Computed values

Formula  Symmetry  Case  Method  Remark  HER driving force of conduction-band electrons at pH 7 from HSE06 [eV]
monoclinic CdLi2SeSiTe3(110) slab  Cm  against: water  band alignment (HSE06, as a correction to r²SCAN+rVV10)  from the mean of two faces 0.6 eV apart; about 0.8 eV less on a face of like energy; a learned potential puts a cut that couldn't be used 0.05 J/m² lower  0.55